Computed values

According to r2SCAN meta-GGA, Cu₃AuAl₂ (I4₁/amd, No. 141) has a unit cell volume (Z = 4) of 321.8 Å³.
At the r2SCAN meta-GGA level, LuPt2 (Fd-3m) shows a conventional cell volume (24 atoms) of 434.4 Å³.
According to r2SCAN meta-GGA, Li5MgAg5Sb4 (Pm) has a volume of the unit cell (15 atoms) of 295.9 Å³ and a volume per atom of 19.73 Å³.
According to HSE06 hybrid DFT, Ta₂Ti₃NbMo₁₀ (Amm2, No. 38) has a volume of the unit cell (32 atoms) of 506.2 Å³.
At the r2SCAN meta-GGA level, PbTiS₃ (P2₁/c, No. 14) shows a cell volume V of 443.4 Å³ and a number of atoms in the cell of 20.
According to revPBE, osmium ditelluride (Pa3̄, No. 205) has a volume of the conventional unit cell (Z = 4) of 274.2 Å³ and a volume per atom of 22.85 Å³.
At the r2SCAN meta-GGA level, LaPd₂Sn (Pmma, No. 51) shows a unit cell volume of 178.9 Å³ and a number of atoms in the cell of 8.
At the r2SCAN meta-GGA level, BaCa14Mg (Amm2) shows a unit cell volume (Z = 2) of 1375 Å³ and a volume per atom of 42.97 Å³.
According to DFT (PBEsol), TaW₃ (P4/mmm, No. 123) has a unit cell volume of 64.27 Å³, a number of atoms in the cell of 4 and a volume per atom of 16.07 Å³.
According to r2SCAN meta-GGA, HfGeSi (Cmcm, No. 63) has a conventional cell volume (12 atoms) of 204.8 Å³.
According to r2SCAN-L, Pb₇Bi₄Se₁₃ (C2/m, No. 12) has a conventional cell volume (Z = 2) of 1443 Å³ and a volume per atom of 30.07 Å³.
At the r2SCAN meta-GGA level, B2 HfIr (Pm3̄m, No. 221) shows a unit cell volume of 34.88 Å³ and a number of atoms in the cell of 2.